DFT results

- Hf4CoNi (I422): r2SCAN (remark: metallic, and in good metals electrons carry most of the heat) bulk over shear modulus 4.10, longitudinal sound speed 3.64 km/s, transverse sound speed 1.56 km/s, mean sound speed 1.76 km/s, Debye temperature 201 K, minimum lattice thermal conductivity 0.55 W/(m K)
- Rb2LiAsO4 (#36): r2SCAN rms displacement along one axis at 298 K (Rb) 0.139 Å, rms displacement along one axis at 298 K (Li) 0.129 Å, rms displacement along one axis at 298 K (As) 0.104 Å, rms displacement along one axis at 298 K (O) 0.139 Å
- R-3m KBiS2(10-11) on R-3m Bi2Te2S(0001): r2SCAN+rVV10 work of separation 0.20 J/m², shortest distance across 3.48 Å
- Co3Al2Ge2 (#71), -1% biaxial strain in the (100) plane: r2SCAN lowest optical phonon at the zone centre (negative if imaginary) 120.1 cm⁻¹
- Zr6InSn (#187): r2SCAN elastic constant (C11) 142 GPa, elastic constant (C12) 102 GPa, elastic constant (C13) 61.7 GPa, elastic constant (C33) 198 GPa, elastic constant (C44) 41.2 GPa
- NaAgTlPO4 (#82): r2SCAN+D3(BJ) (remark: doubtful: it includes the strain energy of another functional's geometry) energy of formation -1.71 eV per atom
- nickel fluoride (#60): HSE06 sizes of the largest moments within atomic spheres (Ni) 1.76 μB [experiment: NiF2 (rutile, P42/mnm): ordered moment 2 μB (for Ni)]
- LaPdSi3 (#107): PBEsol with the coupling to phonons Sommerfeld coefficient γ 4.65 mJ/(mol K²)
- Pd6AgZn2 (Fmmm): r2SCAN colour CIELAB (L*) 81, colour CIELAB (a*) 0.00, colour CIELAB (b*) 6, colour CIELAB (C*) 6
- Au5Zn2Ga2 (#12): r2SCAN shear modulus 16.2 GPa, Young's modulus 45.9 GPa, Poisson ratio 0.42, density 12.8 g/cm³, hydrostatic bulk modulus 81.2 GPa, universal anisotropy index 7.7
- P-6m2 MoP(0001) on P31c Si3N4(10-10): r2SCAN+rVV10 (remark: this method failed a lab check: work of separation) work of separation 3.40 J/m²
- YCuSnS3 (#40): r2SCAN hole mass (harmonic mean over directions) 0.651 m_e
- Li3PmBi2S6 (#12): r2SCAN hole mass (at 11° from a) 0.26 m_e, hole mass (at 11° from the normal to the ab plane) 0.92 m_e, hole mass (along b) 1.2 m_e
- TiMoSiC3 (#156), neutral C antisite on the Mo site (C(Mo)) (site 1 of 2), 48-atom cell, from the pure elements: r2SCAN defect formation energy 1.55 eV
- Ca2ThTeS3 (Amm2): r2SCAN+D3(BJ)-ATM mean electron mass 0.52 electron masses
- molybdenum dinitride (#187): r2SCAN (remark: signs depend on the cell's orientation) electrons' part of the Pockels coefficient (r22) 0.60 pm/V
- NiGeO3 (#148): G0W0 from HSE06 least direct gap within one spin by G0W0 from HSE06 5.66 eV, splitting of the conduction edge between the spins by G0W0 from HSE06 0.00 eV, band gap by G0W0 from HSE06 5.59 eV, splitting of the valence edge between the spins by G0W0 from HSE06 0.00 eV
- CuInSe2 (Pna21), no spin: r2SCAN theoretical band gap 0.07 eV [experiment: CuInSe2 (chalcopyrite, I-42d): band gap 1.05 eV]
- CuIn8Ga7Al16O48 (#3), (100) surface plane: r2SCAN surface energy 0.63 J/m²
- Cs2CoS2 (#72), at 300 K: r2SCAN+rVV10 frequency below which heat is carried in 100 nm grains (50%) 34 cm-1, frequency below which heat is carried in 100 nm grains (90%) 127 cm-1
- monoclinic hafnium oxide, vacancy-mediated Sc diffusion on the Hf sublattice, q = -5: RPA+ on r2SCAN's orbitals (remark: The guest and the vacancy have formal charges of one sign, so they may repel, and be kept together only by the definition; this method missed its lab check) migration barrier (along [0 0 1]) 2.40 eV
- K3FeF6 (#225): r2SCAN+U mean Bader basin volume (K) 20.4 Å³, mean Bader basin volume (Fe) 7.1 Å³, mean Bader basin volume (F) 16.9 Å³
- Ti3Ru (#225), at 10 GPa: r2SCAN density of states within about 0.2 eV of the Fermi level 0.751 states/eV per atom, mean Fermi velocity 4.125 10⁵ m/s, spin polarisation near the Fermi level -4.20 %, largest spin moment on one atom 1.216 μB
- KTlCl4 (#88), electrons in the conduction band: r2SCAN+SOC Seebeck coefficient at 600 K (doping 1e+18 per cm³) -549 μV/K, Seebeck coefficient at 600 K (doping 1e+19 per cm³) -352 μV/K, Seebeck coefficient at 600 K (doping 1e+20 per cm³) -173 μV/K, Seebeck coefficient at 600 K (doping 1e+21 per cm³) -64 μV/K
- TbOF (R-3m): r2SCAN energy of formation -4.24 eV per atom
- PbCd2ZnF8 (#10): r2SCAN shifted to the HSE06 gap refractive index at 589 nm (at 34° from a) 1.63, refractive index at 589 nm (at 34° from c) 1.64, refractive index at 589 nm (along b) 1.67
- YCuZnAs2 (P3m1), (0001) surface: r2SCAN (remark: may be polar) surface energy 0.63 J/m²
- Hf2TiO (#9), on the lattice of Hf2ZrO: PBEsol+DMFT largest lasting moment of a d shell in the paramagnet 0.148 μB, largest instantaneous moment of a d shell 1.613 μB, mass enhancement of the quasiparticles 1.138
- NpCo2Ge2 (I4/mmm): r2SCAN mean Bader basin volume (Np) 20.5 Å³, mean Bader basin volume (Co) 13.3 Å³, mean Bader basin volume (Ge) 17.1 Å³
- TaMn2 (#227): r2SCAN shear modulus 102 GPa, Young's modulus 245 GPa
- TaHTeSe (#160): r2SCAN+rVV10 quadrupole coupling size (H) 0.044 MHz, highest NQR line (H) 0.033 MHz, field gradient Vzz (Te) -6.17 ×10²¹ V/m², field gradient's asymmetry (Te) 0.00, field gradient Vzz (Se) -2.15 ×10²¹ V/m², field gradient's asymmetry (Se) 0.00
- Li3CuO3 (#136): r2SCAN+SOC (remark: The undoped crystal's own electrons and holes change the coefficient by 10 μV/K or more up to 10¹⁸ per cm³ at 900 K, and the second set's often at heavier doping and lower temperature too. Those values hang on the gap, and on giving electrons and holes the same relaxation time. r2SCAN usually makes a gap too narrow; The holes are so heavy that they may hop rather than move in bands, which the calculation assumes) undoped Seebeck coefficient (900 K) -659 μV/K